Compound; Symmetry; Case; Method; Remark; Result
Fe5Ir; P4/mmm; -; r²SCAN; metallic, and in good metals electrons carry most of the heat; "electronic thermal conductivity by Wiedemann Franz at 300 K (PBEsol) 37 W/(m K); bulk over shear modulus 2.26; longitudinal sound speed 5.51 km/s; transverse sound speed 2.91 km/s; mean sound speed 3.25 km/s; Debye temperature 419 K; minimum lattice thermal conductivity 1.2 W/(m K)"
Ti3Mo2Pd; #123; -; r²SCAN; metallic, and in good metals electrons carry most of the heat; "electronic thermal conductivity by Wiedemann Franz at 300 K 18 W/(m K); bulk over shear modulus 5.63; longitudinal sound speed 5.27 km/s; transverse sound speed 2.00 km/s; mean sound speed 2.27 km/s; Debye temperature 270 K; minimum lattice thermal conductivity 0.82 W/(m K)"
BaAuGe3; I4mm; -; r²SCAN; metallic, and in good metals electrons carry most of the heat; "electronic thermal conductivity by Wiedemann Franz at 300 K 35 W/(m K); bulk over shear modulus 1.76; longitudinal sound speed 3.88 km/s; transverse sound speed 2.21 km/s; mean sound speed 2.45 km/s; Debye temperature 258 K; minimum lattice thermal conductivity 0.57 W/(m K)"
L12 FeNi3; #221; temperature: 300 K; r²SCAN; "metallic, and in good metals electrons carry most of the heat; the lattice part leaves out scattering by electrons, so may be too high"; "electronic thermal conductivity by Wiedemann Franz at 300 K (PBEsol) 370 W/(m K); lattice thermal conductivity 31 W/(m K); isotopically pure lattice thermal conductivity 36 W/(m K); lattice thermal conductivity in 100 nm grains 23 W/(m K); lattice thermal diffusivity 8.8 mm²/s; isochoric heat capacity 3.49 MJ/(m³ K); heat capacity weighted anharmonic linewidth percent of frequency 0.50"
CaRuPtSi2; I-4m2; -; r²SCAN; metallic, and in good metals electrons carry most of the heat; "electronic thermal conductivity by Wiedemann Franz at 300 K 60 W/(m K); bulk over shear modulus 1.54; longitudinal sound speed 5.78 km/s; transverse sound speed 3.41 km/s; mean sound speed 3.77 km/s; Debye temperature 438 K; minimum lattice thermal conductivity 1.1 W/(m K)"
SrLaPt2As2; #164; -; r²SCAN; metallic, and in good metals electrons carry most of the heat; "electronic thermal conductivity by Wiedemann Franz at 300 K 30 W/(m K); bulk over shear modulus 2.29; longitudinal sound speed 3.99 km/s; transverse sound speed 2.09 km/s; mean sound speed 2.34 km/s; Debye temperature 244 K; minimum lattice thermal conductivity 0.56 W/(m K)"
TiGeSi; #15; temperature: 300 K; r²SCAN; "metallic, and in good metals electrons carry most of the heat; the lattice part leaves out scattering by electrons, so may be too high"; "electronic thermal conductivity by Wiedemann Franz at 300 K 55 W/(m K); lattice thermal conductivity 12 W/(m K); isotopically pure lattice thermal conductivity 12 W/(m K); lattice thermal conductivity in 100 nm grains 7.2 W/(m K); lattice thermal diffusivity 4.6 mm²/s; isochoric heat capacity 2.50 MJ/(m³ K); heat capacity weighted anharmonic linewidth percent of frequency 0.76"
L21 MgNi2Sn; -; -; r²SCAN; metallic, and in good metals electrons carry most of the heat; "electronic thermal conductivity by Wiedemann Franz at 300 K 86 W/(m K); bulk over shear modulus 2.37; longitudinal sound speed 5.17 km/s; transverse sound speed 2.68 km/s; mean sound speed 3.00 km/s; Debye temperature 369 K; minimum lattice thermal conductivity 1.0 W/(m K)"